Computed values

| compound | space group | method | result |
|---|---|---|---|
| K2ReCl2F4 | Cmc2_1 | r²SCAN | volume of the unit cell 798.8 Å³; number of formula units Z 4 |
| cesium silver bismuth iodide double perovskite | - | r²SCAN+rVV10 | volume of the unit cell 1735 Å³; number of atoms in the cell 40 |
| InBN2 | P-6m2 | rev-vdW-DF2 | volume of the unit cell (4 atoms) 67.53 Å³ |
| IrAgCu6 | P4/mmm | PET-MAD-S 1.6 (machine-learned potential) | volume of the unit cell 100.7 Å³; number of atoms in the cell 8 |
| Zn2Ge2AsP3 | Fmm2 | r²SCAN+D4 | volume of the unit cell 648.0 Å³; number of formula units Z 4; volume per atom 20.25 Å³ |
| Hf2CH | P3m1 | BEEF-vdW | volume of the unit cell (Z = 1) 50.72 Å³ |
| Ta4NbMo5 | P4/mmm | r²SCAN | volume of the unit cell 166.3 Å³; number of formula units Z 1 |
| Sc3BN4 | R-3m | GGA-PBE | volume of the unit cell (hexagonal axes, 24 atoms) 239.3 Å³; volume per atom 9.972 Å³ |
| Mg6AgGa | I4/mmm | GGA-PBEsol | volume of the unit cell 325.7 Å³; number of atoms in the cell 16; volume per atom 20.36 Å³ |
| Sn3GeO8 | Cm | GGA-PBE | volume of the unit cell 326.9 Å³; number of formula units Z 2; volume per atom 13.62 Å³ |
| TeAsI | P3m1 | r²SCAN+D3(BJ) | volume of the unit cell (Z = 1) 95.60 Å³; volume per atom 31.87 Å³ |
| CaB2C6 | Cmmm | r²SCAN+rVV10 | volume of the unit cell 205.0 Å³; number of formula units Z 2 |